Simulation summary

Compound & Functional & Remark & Static dielectric constant \\
\hline
Al-Hf-Zr-O-N glass (cation ratio Al:Hf:Zr = 39:33:28, N/(N+O) = 0.05) & r2SCAN & a learned potential made the glass & 16.7 \\
Hf-Al-Si-O-N glass (cation ratio Hf:Al:Si = 41:39:20, N/(N+O) = 0.45) & r2SCAN & a learned potential made the glass & 15.416 \\
AlHfSiO$_x$ glass (Al:Hf:Si = 68:17:15) & r2SCAN & a learned potential made the glass & 9.411 \\
amorphous Sn66Zn29Si5 oxide & r2SCAN & a learned potential made the glass & 13.648 \\
Al-La-O-N glass (cation ratio Al:La = 73:27, N/(N+O) = 0.17) & r2SCAN & a learned potential made the glass & 13.8 \\
amorphous Al60Hf20Si20 oxide & r2SCAN & a learned potential made the glass & 9.339 \\
Ge–As–Te–S glass (19 at.% Ge, 32 at.% As, 21 at.% Te and 28 at.% S) & r2SCAN & a learned potential made the glass & 14.701 \\
InMgGaO$_x$ glass (In:Mg:Ga = 60:29:11) & r2SCAN & a learned potential made the glass & 14.548 \\
Ge–Sb–Te–Se glass (28 at.% Ge, 5 at.% Sb, 24 at.% Te and 43 at.% Se) & r2SCAN & a learned potential made the glass & 14.411 \\
Ge–Si–S glass (25 at.% Ge, 39 at.% Si and 36 at.% S) & r2SCAN & a learned potential made the glass & 11.956 \\
HfTiAlO$_x$ glass (Hf:Ti:Al = 63:19:18) & r2SCAN & a learned potential made the glass & 20.541 \\
ZrLaTiSiO$_x$ glass (Zr:La:Ti:Si = 51:26:12:11) & r2SCAN & a learned potential made the glass & 20.5 \\
amorphous Hf53Ta31Si16 oxide & r2SCAN & a learned potential made the glass & 16.142 \\
TaSiLaHfO$_x$ glass (Ta:Si:La:Hf = 47:25:19:9) & r2SCAN & a learned potential made the glass & 13.766 \\
As–Te–Se glass (13 at.% As, 39 at.% Te and 48 at.% Se) & r²SCAN+rVV10 & a learned potential made the glass & 27.2 \\
amorphous Si30Zn29Ga21W20 oxide & r2SCAN & a learned potential made the glass & 7.41 \\
AlLaTaO$_x$ glass (Al:La:Ta = 51:33:16) & r2SCAN & a learned potential made the glass & 15.116 \\
amorphous Zr45Ta37Ti18 oxide & r2SCAN & a learned potential made the glass & 21.662 \\
(Hf$_{0.54}$Zr$_{0.46}$)O$_2$ glass & r2SCAN & a learned potential made the glass & 20.284 \\
Hf-Y-Al-O-N glass (cation ratio Hf:Y:Al = 43:36:21, N/(N+O) = 0.43) & r2SCAN & a learned potential made the glass & 20.759 \\
Sb–Se glass (8 at.% Sb and 92 at.% Se) & r²SCAN+rVV10 & a learned potential made the glass & 11.6 \\
SiGeMgO$_x$ glass (Si:Ge:Mg = 55:27:18) & r2SCAN & a learned potential made the glass & 5.836 \\
amorphous Al35Si28B19Zr18 oxynitride with 45% N & r2SCAN & a learned potential made the glass & 10.438 \\